Pd3W [Pm-3m] / DFT-PBEsol / average volume per atom: 14.7 A^3/atom